Calculated properties

PBEsol+DMFT run on RuLaAsO (space group #129) finished: electronic heat capacity coefficient γ = 2.976 mJ/(mol K²)
PBEsol+DMFT run on cobalt germanide (Co5Ge) (space group #164), at 2.5 GPa finished: electronic heat capacity coefficient γ = 179.22 mJ/(mol K²)
PBEsol+DMFT run on cobalt aluminum silicide (Co3Al2Si) (space group #123), (110) surface, 5.9 Å film finished: electronic heat capacity coefficient γ = 12.216 mJ/(mol K²)
PBEsol+DMFT run on barium nickel germanide (BaNi2Ge) (space group #194) finished: electronic heat capacity coefficient γ = 9.428 mJ/(mol K²)
PBEsol+DMFT run on strontium copper oxide (Sr3Cu2O5) (space group #71) (remark: doubtful: the run may have ended in a false, metastable or unconverged electronic or spin state) finished: electronic heat capacity coefficient γ = 21.54 mJ/(mol K²)
PBEsol+DMFT run on barium iron phosphide (BaFeP) (space group #129) finished: electronic heat capacity coefficient γ = 6.732 mJ/(mol K²)
PBEsol+DMFT run on barium hafnium niobium oxide (Ba2HfNbO6) (space group #225), +2% biaxial strain in the (111) plane finished: electronic heat capacity coefficient γ = 11.81 mJ/(mol K²)
PBEsol+DMFT run on Mo-Ta-Co-Cu compound MoTa3Co7Cu (space group #156) finished: electronic heat capacity coefficient γ = 76.08 mJ/(mol K²)
PBEsol+DMFT run on Zr-Mn-Fe-Rh compound Zr6MnFe2Rh3 (space group #65) finished: electronic heat capacity coefficient γ = 43.98 mJ/(mol K²)
PBEsol+DMFT run on Ti-Al-Co-Cu compound TiAlCoCu2 (space group #63) finished: electronic heat capacity coefficient γ = 11.330 mJ/(mol K²)
PBEsol+DMFT run on MnCo5Ni4 (space group Pmmm) finished: electronic heat capacity coefficient γ = 136.2 mJ/(mol K²)
PBEsol+DMFT run on iridium platinum cobalt silicide (IrPtCo6Si4) (space group #6), -0.5% biaxial strain in the (001) plane finished: electronic heat capacity coefficient γ = 48.41 mJ/(mol K²)
PBEsol+DMFT run on magnesium rhodium silicide (MgRh2Si) (space group #63), (001) surface, 7.0 Å film finished: electronic heat capacity coefficient γ = 5.988 mJ/(mol K²)
PBEsol+DMFT run on Li-Ni-Ag compound Li6Ni2Ag (space group #12) finished: electronic heat capacity coefficient γ = 9.594 mJ/(mol K²)
PBEsol+DMFT run on titanium silicide (Ti5Si) (space group #65) finished: electronic heat capacity coefficient γ = 17.316 mJ/(mol K²)
PBEsol+DMFT run on Pd-In compound Pd2In (space group #62), (001) surface, 12.4 Å film finished: electronic heat capacity coefficient γ = 2.247 mJ/(mol K²)
PBEsol+DMFT run on Cu-Al compound CuAl8, (100) film, about 8 Å thick ({110} on the underlying cubic axes), with Co for the outermost Al finished: electronic heat capacity coefficient γ = 41.328 mJ/(mol K²)
PBEsol+DMFT run on titanium tantalum boride (TiTaB3) (space group #63), (001) surface, 9.2 Å film finished: electronic heat capacity coefficient γ = 5.055 mJ/(mol K²)
PBEsol+DMFT run on Ir-Co-Ni compound IrCo6Ni5 (space group #65) finished: electronic heat capacity coefficient γ = 232.3 mJ/(mol K²)
PBEsol+DMFT run on Co2ScBSi (space group #107) finished: electronic heat capacity coefficient γ = 5.150 mJ/(mol K²)
PBEsol+DMFT run on Pd4Ag3Al (space group I4/mmm) finished: electronic heat capacity coefficient γ = 4.248 mJ/(mol K²)
PBEsol+DMFT run on Nb2CS2 (space group #166), +1.6% uniaxial strain along [11-20], other dimensions held finished: electronic heat capacity coefficient γ = 4.180 mJ/(mol K²)
PBEsol+DMFT run on Mg-Rh-Hg-Ag compound Mg4RhHg2Ag (space group #166) finished: electronic heat capacity coefficient γ = 6.816 mJ/(mol K²)
PBEsol+DMFT run on TiAsS4 (space group #10) finished: electronic heat capacity coefficient γ = 5.352 mJ/(mol K²)
PBEsol+DMFT run on titanium tantalum silicide (TiTa2Si2) (space group #127) finished: electronic heat capacity coefficient γ = 3.015 mJ/(mol K²)
PBEsol+DMFT run on BaNdV2O5 (space group P4/mmm), on the lattice of BaNdMn2O5 finished: electronic heat capacity coefficient γ = 58.932 mJ/(mol K²)
PBEsol+DMFT run on Mg-Sc-Hf-Fe compound MgScHfFe (space group #99), (110) surface, 8.6 Å film finished: electronic heat capacity coefficient γ = 6.016 mJ/(mol K²)
PBEsol+DMFT run on zinc nickel antimonide (ZnNi2Sb) (space group #225) finished: electronic heat capacity coefficient γ = 3.528 mJ/(mol K²)
PBEsol+DMFT run on Ni-Pd-Co compound Ni6PdCo (space group #123) finished: electronic heat capacity coefficient γ = 207.44 mJ/(mol K²)
PBEsol+DMFT run on Y-Sc-Ru-Ni compound YScRu3Ni (space group #160) finished: electronic heat capacity coefficient γ = 10.092 mJ/(mol K²)
PBEsol+DMFT run on WNbS3Se (space group #11), sheet, 2 layers finished: electronic heat capacity coefficient γ = 5.988 mJ/(mol K²)
PBEsol+DMFT run on MoAl (space group P4/nmm) finished: electronic heat capacity coefficient γ = 2.398 mJ/(mol K²)